First-principles data

When A15 V₃Ir (uniaxial strain ε = -1.5% along [001]) is calculated with HSE, the calculated VBM–CBM gap is 0.00 eV. Experiment gives unstrained V3Ir (A15, Pm-3n) a band gap of 0 eV (a metal, no gap).

We ran r²SCAN with HSE06 band edges on a Ga-site vacancy in Y₃GaS₆ (space group Cmc2₁) (in the growth regime where the defect forms most readily) and found that its defect formation energy at mid-gap is 1.97 eV.

We ran r²SCAN on SrAl4O7 (space group C2/c) and found that its incompressibility is 114 GPa.

We ran r²SCAN on FeNi8 (space group I4/mmm) and found that its volume magnetization μ0M is 1.05 T and its spin polarisation at the Fermi level is -58 %.

When LaAuO₂ (space group Pnnm) (biaxially strained by +1% in the (010) plane) is calculated with mBJ (remark: doubtful), the mh* (harmonic average over directions) is 1.303 m₀.

We ran r²SCAN on CuScSe₂ (space group P2/m) and found that its avg. Bader charge (Cu) is 0.42 e, its avg. Bader charge (Sc) is 1.77 e and its avg. Bader charge (Se) is -1.10 e.

We ran r²SCAN on Ba₂Au₃Sn₄Bi (space group P-4m2) and found that its electronic density of states N(EF) with SO coupling is 0.36 per eV per atom.

When a Zr atom occupying an Al lattice site in wurtzite AlN is calculated with HSE (remark: shallow levels aren't counted), the highest thermodynamically stable charge state is 1 e and the lower limit of the stable charge-state range is -1 e.

When In₃AlAs₂Sb₂ (space group P3m1) (uniaxial strain ε = -2% along [0001]) is calculated with GAM, the lowest Γ-point phonon frequency excluding acoustic modes (imaginary reported as negative) is 30.29 cm^-1.

We ran HSE06 + SOC on p-type conduction in BaBiVO₅ (space group P-1) and found that its (PF/τ)_max (300 K) is 7.1 ×10¹⁰ W/(m K² s), its (PF/τ)_max (600 K) is 15 ×10¹⁰ W/(m K² s) and its (PF/τ)_max (900 K) is 18 ×10¹⁰ W/(m K² s).

We ran HSE on C40 TaGe2 (space group P6422) and found that its lowest Γ-point phonon frequency excluding acoustic modes (imaginary reported as negative) is 77.22 cm^-1.

When Mo₂N (space group R-3m) (under an applied pressure of 4 GPa) is calculated with r²SCAN, the lowest Γ-point phonon frequency excluding acoustic modes (imaginary reported as negative) is 132.1 cm^-1.